Simulation summary

Task: estimate the r2SCAN+rVV10 with HSE06 band edges result for the interface between Bi(0001) and CaZrO₃(001).
Answer: Schottky barrier Φn 2.37 eV

Q: What does r2SCAN+rVV10 with HSE06 band edges give for Re(0001) on ScPO4(100) (zircon structure)?
A: The Schottky barrier Φn is 2.17 eV.

Q: What does r2SCAN+rVV10 with HSE06 band edges give for Cr(100) [Im-3m]/NaF(100) [Fm-3m] (remark: this method failed a lab check: a barrier's change between two metals on one substrate)?
A: The Schottky barrier Φn is 2.30 eV and the Schottky barrier Φp is 6.54 eV.

Task: estimate the r2SCAN+rVV10 with HSE06 band edges result for WC(11-20) [P-6m2]/MnTe(10-12) [P6₃/mmc] (remark: this method failed a lab check: a barrier's change between two metals on one substrate).
Answer: Schottky barrier Φn 0.94 eV and Schottky barrier Φp 0.12 eV

Task: estimate the r2SCAN+rVV10 with HSE06 band edges result for VB₂(10-12) [P6/mmm]/ScTaO₄(11-1) [P2/c] (remark: this method failed a lab check: a barrier's change between two metals on one substrate).
Answer: Schottky barrier Φn 1.57 eV and Schottky barrier Φp 4.22 eV

Q: What does r2SCAN with HSE06 band edges give for Ga/InGaP₂(110) (remark: this method failed a lab check: a barrier's change between two contacts on one III–V crystal; this method failed a lab check: a barrier's change between two nitrides or other such compounds on Si or Ge)?
A: The Schottky barrier Φn is 0.977 eV and the Schottky barrier Φp is 0.756 eV.

Q: What does r2SCAN+rVV10 with HSE06 band edges give for the interface between Sr(111) and LaScO₃(001)?
A: The Schottky barrier Φn is 1.39 eV.

Task: estimate the r2SCAN+rVV10 with HSE06 band edges result for NbAs(103) [I4₁md]/SiGe(110) [F-43m] (remark: this method failed a lab check: a barrier's change between two metals on one substrate).
Answer: Schottky barrier Φn 0.824 eV and Schottky barrier Φp 0.185 eV

Task: estimate the r2SCAN+rVV10 with HSE06 band edges result for TaB(111) [Cmcm]/Te(10-10) [P3₁21] (remark: this method failed a lab check: a barrier's change between two metals on one substrate).
Answer: Schottky barrier Φn 0.28 eV and Schottky barrier Φp 0.13 eV

Task: estimate the r2SCAN with HSE06 band edges result for PdSi/Si(110), with Te segregated at the interface (remark: this method failed its lab check).
Answer: Schottky barrier Φn 0.34 eV and Schottky barrier Φp 0.77 eV

Q: What does r2SCAN+rVV10 with HSE06 band edges give for the HfTe₂/1L ZrSe₂ junction (remark: this method failed a lab check: a barrier's change between two contacts, against spectra)?
A: The Schottky barrier Φn is 0.241 eV and the Schottky barrier Φp is 0.801 eV.

Q: What does r2SCAN+rVV10 with HSE06 band edges give for P-6m2 LiPd(10-10) on F-43m AlAs(110) (remark: this method failed a lab check: a barrier's change between two metals on one substrate)?
A: The Schottky barrier Φn is 0.866 eV and the Schottky barrier Φp is 1.11 eV.